DFT results

| Crystal | Space group | Functional | Result |
|---|---|---|---|
| rhombohedral LaAlO3 | R-3c | r²SCAN | unit-cell volume (hexagonal axes, Z = 6) 326.4 Å³ |
| Rb3AuI2 | I4/mmm | rev-vdW-DF2 | cell volume V (Z = 2) 573.6 Å³ |
| Ba3CrSn2O9 | C2/m | r²SCAN+U | unit cell volume 402.3 Å³; number of formula units Z 2; volume per atom 13.41 Å³ |
| In2Al2N3As | P3m1 | MACE-MPA-0 (machine-learned potential) | cell volume V 128.2 Å³; number of formula units Z 1; volume per atom 16.02 Å³ |
| Hf16Nb17Ge15 | Cm | r²SCAN | unit cell volume (96 atoms) 1758 Å³ |
| Th3Au4Sn4 | I-42m | r²SCAN | unit-cell volume 630.3 Å³; number of formula units Z 2; volume per atom 28.65 Å³ |
| zinc orthosilicate-II | - | rigid-ion Morse (force field) | cell volume (Z = 4) 317.2 Å³ |
| SrIrZn2 | R3m | HSE12s | cell volume V (hexagonal axes, 12 atoms) 271.0 Å³ |
| Li2GeBr4 | I4/mmm | MS0 | volume of the unit cell (Z = 2) 407.7 Å³ |
| HfZr | P-6m2 | GGA-PBEsol | unit cell volume 44.00 Å³; number of formula units Z 1 |
| W4Mo3N7 | P-6m2 | GGA-PBEsol | unit cell volume 140.6 Å³; number of formula units Z 1; volume per atom 10.04 Å³ |
| Ta2Nb2MoP5 | P-6m2 | PET-OMat-S (machine-learned potential) | volume of the conventional unit cell 157.4 Å³; number of formula units Z 1; volume per atom 15.74 Å³ |